{"formula": "ZrAgAl2", "sg": "P4/mmm", "xc": "LDA", "average volume per atom [Å^3/atom]": 16.8}
{"formula": "trigonal yttrium platinum oxide (YPt2O6)", "sg": "P-31m, trigonal", "xc": "r²SCAN", "unscreened free-carrier plasma energy ħω_p [eV]": 1.42, "minimum unscreened ħω_p over polarizations [eV]": 1.14, "lowest bulk plasmon energy [eV]": 0.90, "above-plasmon transparency window width [eV]": 0.00, "solar energy absorption of an opaque layer [%]": 80, "VLT (10 nm film) [%]": 82}
{"formula": "tetragonal V-Ir-Ga compound VIr5Ga4", "sg": "P4/mmm, tetragonal", "xc": "r²SCAN", "V-projected spin moment magnitude from a calculation with spin-orbit coupling [μB]": 0.90}
{"formula": "tetragonal Ba-Pd-Cu-Sn compound Ba2Pd4CuSn3", "sg": "P-4m2, tetragonal", "case": "point defect Sr_Ba, 1/8 substitution", "xc": "GAM", "remark": "doubtful: it includes the strain energy of another functional's geometry", "substitutional energy [eV]": 0.11}
{"formula": "hexagonal La-Mg compound LaMg15", "sg": "P-6m2, hexagonal", "xc": "r²SCAN", "real part of the dielectric constant at a wavelength of 633 nm": -26, "absorptive part ε2 of the complex permittivity for 633 nm light": 16}
{"formula": "orthorhombic Fe-Co-Ni compound Fe2CoNi", "sg": "Pmmm, orthorhombic", "xc": "r²SCAN", "density of electronic states g(E) within roughly 0.2 eV on either side of the Fermi level [states/eV per atom]": 0.795, "average vF [10⁵ m/s]": 3.591, "spin polarization around the Fermi energy [%]": -67.45, "largest single-site spin moment (m_max) [μB]": 2.804}
{"formula": "rhombohedral Sc-Pd-Ag-Ga compound Sc4PdAg2Ga", "sg": "R-3m, rhombohedral", "xc": "r²SCAN", "calculated density [g/cm³]": 6.210, "mean distance to the closest neighbouring atom [Å]": 2.891, "lattice parameter a [Å]": 4.762, "c-axis lattice parameter [Å]": 23.35, "average distance from the Ag site to its 14 nearest neighbors [Å]": 3.111}
{"formula": "monoclinic potassium copper mercury chloride (K3Cu2HgCl9)", "sg": "C2/m, monoclinic", "xc": "r²SCAN+rVV10", "calculated bandgap energy [eV]": 0.00}
{"formula": "tetragonal Y-Fe-Co compound YFe2Co2", "sg": "I4/mmm, tetragonal", "xc": "r²SCAN", "yttrium electric field gradient (Vzz) [×10²¹ V/m²]": 3.34, "EFG asymmetry parameter η at the Y site": 0.00, "iron electric field gradient (Vzz) [×10²¹ V/m²]": 2.35, "EFG asymmetry parameter η at the Fe site": 0.00, "cobalt electric field gradient (Vzz) [×10²¹ V/m²]": -2.41, "EFG asymmetry parameter η at the Co site": 0.00}
{"formula": "tetragonal Nb-W-Ir compound NbW4Ir5", "sg": "P4/mmm, tetragonal", "xc": "r²SCAN", "elastic stiffness C11 [GPa]": 684, "elastic stiffness C12 [GPa]": 108, "elastic stiffness C13 [GPa]": 221, "elastic stiffness C33 [GPa]": 594, "elastic stiffness C44 [GPa]": 215, "elastic stiffness C66 [GPa]": 95.9}
{"formula": "monoclinic NO2F (nitryl fluoride)", "sg": "Cc, monoclinic", "case": "(100) surface plane", "xc": "r²SCAN+rVV10", "surface energy per unit area [J m-2]": 0.15}
{"formula": "hexagonal Sc2ON", "sg": "P63/mmc, hexagonal", "xc": "r²SCAN", "magnetic moment per atom [μ_B/atom]": 0.00}
{"formula": "monoclinic Ag7Te2S2", "sg": "C2/m, monoclinic", "xc": "r²SCAN", "product of resistivity and electron mean free path along the least favourable axis [×10⁻¹⁶ Ω m²]": 57.3}
{"formula": "monoclinic RbAsSe2", "sg": "C2/c, monoclinic", "xc": "r²SCAN+rVV10", "modulus of rigidity [GPa]": 6.1, "elastic modulus (E) [GPa]": 16.3, "transverse contraction ratio": 0.33, "calculated density [g/cm³]": 4.01, "B [GPa]": 15.9, "A^U": 0.86}
{"formula": "rhombohedral Nb3Sb(PO4)6", "sg": "R3, rhombohedral", "xc": "r²SCAN", "modulus of rigidity [GPa]": 29.3, "elastic modulus (E) [GPa]": 74.4, "transverse contraction ratio": 0.27, "calculated density [g/cm³]": 3.27, "B [GPa]": 52.5, "A^U": 1.4}
{"formula": "tetragonal La-Ni-Ag-Sn compound La2Ni3AgSn4", "sg": "P-4m2, tetragonal", "xc": "r²SCAN", "perceptual lightness L*": 74, "redness (a*)": -1, "b* value": 7, "chroma C*": 7}